{"compound": "orthorhombic VSn", "space_group": "Cmmm", "method": "r2SCAN", "mean density of states in a window of roughly ±0.4 eV centred on E_F [states/eV per atom]": 0.700}
{"compound": "monoclinic Cs2KBiCl6", "space_group": "P21/c", "method": "r2SCAN+rVV10", "magnitude of e²qQ/h at the K site [MHz]": 0.472, "highest nuclear quadrupole resonance frequency of potassium [MHz]": 0.246, "EFG tensor eigenvalue V_zz for Bi [×10²¹ V/m²]": -1.18, "EFG asymmetry parameter η at the Bi site": 0.94, "magnitude of e²qQ/h at the Bi site [MHz]": 12.0, "highest nuclear quadrupole resonance frequency of bismuth [MHz]": 1.86}
{"compound": "triclinic AgAs15", "space_group": "P-1", "method": "r2SCAN + SOC", "valence-band spin-splitting energy [meV]": 0.00, "valence-band linear Rashba/Dresselhaus spin-splitting coefficient [eV Å]": 0.00, "spin-splitting energy ΔE (CB) [meV]": 0.00, "CB spin-splitting coefficient α [eV Å]": 0.00}
{"compound": "Ba2F5", "space_group": "Ibam", "method": "r2SCAN", "per-atom electron population of the occupied Ba(5p) states": 5.9, "Ba 5p-band center vs. E_F (occupied states) [eV]": -8.43, "per-atom electron population of the occupied F(2p) states": 5.7, "F 2p-band center vs. E_F (occupied states) [eV]": -1.36}
{"compound": "monoclinic Li3CuF7", "space_group": "Cm", "method": "r2SCAN", "Cu–F nearest-neighbor distance [angstrom]": 1.78, "Li–F nearest-neighbor distance [angstrom]": 1.81}
{"compound": "triclinic MgFeV(P2O7)2", "space_group": "P1", "system": "300 K", "method": "r2SCAN+U", "κ_lat [W/mK]": 3.0, "isotopically pure lattice thermal conductivity [W/mK]": 3.0, "lattice thermal conductivity at a grain size of 100 nm [W/mK]": 2.3, "thermal diffusivity of the lattice [mm²/s]": 1.4, "C_V [MJ/(m³ K)]": 2.14, "heat-capacity-weighted phonon–phonon linewidth in per cent of frequency": 2.1}
{"compound": "anosovite-type Ta3N5", "system": "electrons as charge carriers", "method": "HSE06 + SOC", "S (900 K, doping 1e+18 cm⁻³) [uV/K]": -638, "S (900 K, doping 1e+19 cm⁻³) [uV/K]": -440, "S (900 K, doping 1e+20 cm⁻³) [uV/K]": -250, "S (900 K, doping 1e+21 cm⁻³) [uV/K]": -107}
{"compound": "hexagonal TiIrGe", "space_group": "P-6m2", "system": "(11-20) surface, film thickness 4.2 Å", "method": "HSE06", "remark": "doubtful: it includes the strain energy of another functional's geometry", "surface formation energy [J/m2]": 2.02}
{"compound": "cubic Li3SbS4", "space_group": "P-43m", "system": "under biaxial strain of +0.5% in the (001) plane", "method": "r2SCAN", "ε_s": 6.6}
{"compound": "tetragonal Y2ScAl3", "space_group": "P4/mmm", "method": "r2SCAN", "EFG tensor eigenvalue V_zz for Y [×10²¹ V/m²]": -1.00, "EFG asymmetry parameter η at the Y site": 0.00, "EFG tensor eigenvalue V_zz for Sc [×10²¹ V/m²]": 0.60, "EFG asymmetry parameter η at the Sc site": 0.00, "magnitude of e²qQ/h at the Sc site [MHz]": 3.17, "highest nuclear quadrupole resonance frequency of scandium [MHz]": 0.679}
{"compound": "γ-Si3N4", "space_group": "Fd-3m", "system": "N on Si's site, site 8a at 0.12 0.12 0.12", "method": "HSE06", "remark": "further charges may be stable", "transition level ε(+/0) measured from the VBM [eV]": 1.79, "transition level ε(+/0) measured down from the CBM [eV]": 2.97, "transition level ε(0/−) measured from the VBM [eV]": 2.25, "transition level ε(0/−) measured down from the CBM [eV]": 2.50, "transition level ε(−/2−) measured from the VBM [eV]": 3.53, "transition level ε(−/2−) measured down from the CBM [eV]": 1.22}
{"compound": "Y6AgAl5", "space_group": "Cmmm", "method": "r2SCAN", "mean Y Bader volume [Å3]": 17.6, "mean Ag Bader volume [Å3]": 28.0, "mean Al Bader volume [Å3]": 30.0}